Simulation summary

Compound, Space group, measured, Functional, Remark, Result
RbYFeBr₆, "C2, No. 5", -, r2SCAN+U+rVV10, -, E_hull 36 meV atom⁻¹; crystallographic density D_x 3.72 g/cm3
Na4LiVCl8, Cmmm, -, r2SCAN+U, -, E_hull 3 meV atom⁻¹; crystallographic density D_x 2.15 g/cm3
SnW₂O₈, "P2/c, No. 13", -, DFT (r2SCAN), -, E_hull 67 meV atom⁻¹; cohesion energy 5.94 eV atom⁻¹; crystallographic density D_x 7.54 g/cm3; E_form (SOC) -2.112 eV atom⁻¹
SrGeO₄H₂, "I4̄2d, No. 122", -, DFT (r2SCAN), -, E_hull 16 meV atom⁻¹; cohesion energy 4.68 eV atom⁻¹; crystallographic density D_x 4.16 g/cm3
Ca2CmNbO6, Pc, -, DFT (r2SCAN), -, E_hull 1 meV atom⁻¹; cohesion energy 6.45 eV atom⁻¹; crystallographic density D_x 6.43 g/cm3; total magnetic moment 0.00 μB per formula unit; E_form (SOC) -3.300 eV atom⁻¹
AuGaSe₂, "Cc, No. 9", -, r2SCAN+rVV10, -, E_hull 43 meV atom⁻¹; cohesion energy 3.47 eV atom⁻¹; crystallographic density D_x 7.41 g/cm3; E_form (SOC) -0.399 eV atom⁻¹
Sn₄GeS₆, "Cc, No. 9", -, r2SCAN+rVV10, -, E_hull 110 meV atom⁻¹; cohesion energy 3.69 eV atom⁻¹; crystallographic density D_x 4.00 g/cm3; E_form (SOC) -0.373 eV atom⁻¹
Ba₂HfZrN₄, "P4mm, No. 99", -, DFT (r2SCAN), -, E_hull 0.0 meV atom⁻¹; cohesion energy 5.97 eV atom⁻¹; crystallographic density D_x 6.89 g/cm3; E_form (SOC) -1.555 eV atom⁻¹
Rb₃La₂DySe₆, "C2/m, No. 12", -, r2SCAN+rVV10, 4f levels left out, E_hull 6 meV atom⁻¹; crystallographic density D_x 5.00 g/cm3
BaCrAsO6, P312, -, r2SCAN+U, -, E_hull 120 meV atom⁻¹; crystallographic density D_x 4.89 g/cm3
Na5H7Se4O18, P-1, -, DFT (r2SCAN), -, E_hull 0.0 meV atom⁻¹; cohesion energy 3.64 eV atom⁻¹; crystallographic density D_x 3.02 g/cm3
Sr₄Nb₂O₉, "P1, No. 1", -, DFT (r2SCAN), -, E_hull 87 meV atom⁻¹; cohesion energy 6.14 eV atom⁻¹; crystallographic density D_x 4.67 g/cm3
K₂AgAs, "Cmcm, No. 63", -, r2SCAN+rVV10, -, E_hull 0.0 meV atom⁻¹; cohesion energy 2.51 eV atom⁻¹; crystallographic density D_x 3.74 g/cm3
NaLiTeF₆, "P4₂nm, No. 102", -, DFT (r2SCAN), -, E_hull 104 meV atom⁻¹; cohesion energy 3.69 eV atom⁻¹; crystallographic density D_x 3.72 g/cm3; E_form (SOC) -2.550 eV atom⁻¹
K₂PbUS₄, "P2/m, No. 10", -, r2SCAN+rVV10, -, E_hull 0.0 meV atom⁻¹; cohesion energy 4.39 eV atom⁻¹; crystallographic density D_x 4.95 g/cm3; E_form (SOC) -1.449 eV atom⁻¹
Ag₂AlBO₄, "I4̄, No. 82", -, DFT (r2SCAN), -, E_hull 71 meV atom⁻¹; cohesion energy 5.22 eV atom⁻¹; crystallographic density D_x 6.07 g/cm3
Na₂MgThTe₄, "P2/m, No. 10", -, r2SCAN+rVV10, -, E_hull 27 meV atom⁻¹; cohesion energy 3.80 eV atom⁻¹; crystallographic density D_x 5.41 g/cm3; E_form (SOC) -1.241 eV atom⁻¹
Cd₆GeO₈, "Fm3̄m, No. 225", -, DFT (r2SCAN), -, E_hull 22 meV atom⁻¹; cohesion energy 3.58 eV atom⁻¹; crystallographic density D_x 7.31 g/cm3
K2Pd(OH)6, R-3, "density 3.18 g/cm³ (X-ray density, X-ray diffraction)", DFT (r2SCAN), -, E_hull 0.0 meV atom⁻¹; cohesion energy 3.63 eV atom⁻¹; crystallographic density D_x 3.20 g/cm3
BiCuSnSe₃, "P2₁/m, No. 11", -, r2SCAN+rVV10, -, E_hull 68 meV atom⁻¹; cohesion energy 3.36 eV atom⁻¹; crystallographic density D_x 6.90 g/cm3; E_form (SOC) -0.275 eV atom⁻¹
Nd2Te4O11, C2/c, -, DFT (r2SCAN), 4f levels left out, E_hull 0.0 meV atom⁻¹; crystallographic density D_x 6.15 g/cm3; E_form (SOC) -1.947 eV atom⁻¹
Mn₃Sn(PO₄)₄, "Pm, No. 6", -, r2SCAN+U, -, E_hull 30 meV atom⁻¹; crystallographic density D_x 3.84 g/cm3; E_form (SOC) -2.313 eV atom⁻¹
NaScB₂O₅, "P2₁/c, No. 14", -, DFT (r2SCAN), -, E_hull 0.0 meV atom⁻¹; cohesion energy 6.44 eV atom⁻¹; crystallographic density D_x 2.86 g/cm3
Ca2Ag3Cl8, C2/m, -, r2SCAN+rVV10, -, E_hull 61 meV atom⁻¹; cohesion energy 3.47 eV atom⁻¹; crystallographic density D_x 3.49 g/cm3